DFT results

SrBiO$_3$ (strontium bismuth oxide) [R3, #146] / r2SCAN / B/G ratio: 2.62 / compressional wave velocity: 4.54 km s⁻¹ / sound velocity v$_T$ (shear mode): 2.28 km s⁻¹ / mean sound velocity v$_m$: 2.56 km s⁻¹ / characteristic Debye temperature Θ: 300 K / minimum lattice contribution to the thermal conductivity: 0.78 W/m·K
cubic BeTe (110) on a cubic Ba$_2$MgWO$_6$ (110) substrate / r²SCAN+rVV10 / work of separation W$_{sep}$: 0.83 J m⁻² / minimum distance across the interface d$_{min}$: 1.55 Å / interface dipole (ID): 1.79 eV
CrAsS [P2$_1$3, #198] / r2SCAN / Cr magnetic moment: 2.86 μB / As magnetic moment: -0.11 μB / S magnetic moment: -0.05 μB
Li$_4$BaYb$_2$As$_4$ (lithium barium ytterbium arsenide) [Immm, #71] / r2SCAN / formation energy: -1.11 eV atom⁻¹